r2SCANh predicts that tetragonal CaCuO<sub>2</sub>Br [No. 107] has a net moment per formula unit of 0.00 μB.
DFT (PBEsol) predicts that cubic Fe<sub>3</sub>Ge [No. 225] has a net moment per formula unit of 5.15 μB.
r2SCAN+rVV10 predicts that monoclinic Cs<sub>2</sub>PbSn [No. 9] has a net moment per formula unit of 0.00 μB.
DFT-LDA predicts that orthorhombic Fe<sub>2</sub>RuPd [No. 47] (remark: another spin order may be lower) has a net moment per formula unit of 3.87 μB.